HgBaBO3 (space group C2/m) by HSE06+D3 -> volume of the unit cell (24 atoms) 416.9 Å³
PtTl2IBr5 (space group I4mm) by SCAN+rVV10 -> cell volume (Z = 2) 550.3 Å³
AgCs2As (space group Cmcm) by MS-PBEl -> cell volume V 628.8 Å³, number of formula units Z 4, volume per atom 39.30 Å³
Ga3Zn2Sr2 (space group C2/m) by DFT-r2SCAN -> unit cell volume (Z = 2) 340.6 Å³
Zn3AsBr3 (space group Pm) by r²SCAN+rVV10 -> cell volume 186.6 Å³, number of formula units Z 1, volume per atom 26.66 Å³
Zn5SSe3Te (space group R3m) by DFT-PBEsol -> cell volume V (hexagonal axes, 30 atoms) 682.9 Å³
AlCr3 (space group Pm-3n) by DFT-r2SCAN -> volume of the unit cell 116.2 Å³, number of atoms in the cell 8
Sn2Hf3B3 (space group Imma) by DFT-r2SCAN -> conventional cell volume 513.9 Å³, number of formula units Z 4
3R-MoS2 (space group R3m) by PET-MAD-S 1.6+D3(BJ) (machine-learned potential) -> unit cell volume (hexagonal axes) 160.4 Å³, number of atoms in the cell 9, volume per atom 17.82 Å³
Hf6NO (space group P-3) by DFT-r2SCAN -> unit cell volume 413.8 Å³, number of atoms in the cell 24
V3MgSr8O16 (space group C2/m) by r²SCAN+U -> unit cell volume (56 atoms) 743.1 Å³, volume per atom 13.27 Å³
Nb2Zr2C3 (space group C2/m) by DFT-r2SCAN -> cell volume V 193.3 Å³, number of atoms in the cell 14
rock-salt lithium chloride (space group Fm-3m) by DFT-r2SCAN -> cell volume V 134.0 Å³, number of formula units Z 4, volume per atom 16.75 Å³
AlGaO3 (space group Cm) by DFT-PBEsol -> cell volume 200.2 Å³, number of atoms in the cell 20
ZrHfLaNaO6 (space group I-4) by DFT-PBEsol -> volume of the unit cell 264.5 Å³, number of formula units Z 2, volume per atom 13.23 Å³
Bi2Rh3Se2 (space group C2/m) by DFT-r2SCAN -> unit cell volume (Z = 4) 594.2 Å³
ZnIr7 (space group Fm-3m) by SevenNet-0 (machine-learned potential) -> volume of the conventional unit cell 465.0 Å³, number of atoms in the cell 32, volume per atom 14.53 Å³
cuprous aluminum tetrachloride (space group I-4) by DFT-r2SCAN -> conventional cell volume (12 atoms) 298.5 Å³
InGa6Sb7 (space group R3m) by PET-OMAD-S (machine-learned potential) -> unit-cell volume (hexagonal axes) 1233 Å³, number of formula units Z 3, volume per atom 29.37 Å³
BiSeO2 (space group P1) by r²SCAN+rVV10 -> cell volume V 866.9 Å³, number of formula units Z 12
NbIrAgAl (space group F-43m) by DFT (LDA) -> unit cell volume (Z = 4) 245.4 Å³
ZnSiO3 (space group R3c) by LAK -> cell volume V (hexagonal axes, Z = 6) 255.5 Å³
delafossite cuprous ferrite (space group R-3m) by DFT-PBEsol (remark: doubtful: it relaxed to a cell whose proportions differ from the given one's by over 8%) -> unit cell volume (hexagonal axes) 115.9 Å³, number of atoms in the cell 12
Ti2WNbO8 (space group Cm) by DFT-r2SCAN -> cell volume 297.6 Å³, number of formula units Z 2